Computed values

Compound & Space group & Case & Functional & Remark & Result \\
\hline
ScxHf1−xCoGe (x = 0.75) & Pnma & random solid solution & DFT (r2SCAN) & - & formation energy -0.67 eV/atom \\
beta-Hf2O(PO4)2 & - & absolute temperature 300 K & DFT (r2SCAN) & - & lattice thermal conductivity 5.8 W/(m K); isotopically pure lattice thermal conductivity 5.8 W/(m K); lattice thermal conductivity in 100 nm grains 3.8 W/(m K); lattice thermal diffusivity 2.8 mm²/s; isochoric heat capacity 2.11 MJ/(m³ K); heat capacity weighted anharmonic linewidth percent of frequency 1.7 \\
Ca2PtAu & Fm-3m & - & DFT (r2SCAN) & - & colour CIELAB (L*) 83; colour CIELAB (a*) 1; colour CIELAB (b*) 6; colour CIELAB (C*) 6 \\
Rb6SrCl8 & Fm-3m & - & r2SCAN+rVV10 & - & calculated band gap 5.66 eV \\
Sr2Pt12Ge7 & P-6 & - & DFT (r2SCAN) & - & nearest neighbours (Pt–Ge) 2.40 Å; nearest neighbours (Sr–Ge) 3.17 Å \\
zinc-blende ZnPo & - & - & r2SCAN+rVV10 & without LO-TO splitting & highest zone-center phonon frequency 162 cm-1 \\
trirutile ZnSb2O6 & - & absolute temperature 600 K & DFT (r2SCAN) & - & lattice thermal conductivity 8.8 W/(m K); isotopically pure lattice thermal conductivity 8.9 W/(m K); lattice thermal conductivity in 100 nm grains 6.2 W/(m K); lattice thermal diffusivity 2.6 mm²/s; isochoric heat capacity 3.35 MJ/(m³ K); heat capacity weighted anharmonic linewidth percent of frequency 2.5 \\
PuCuPO & P4/nmm & - & hybrid DFT (HSE06) & - & calculated band gap 0.00 eV \\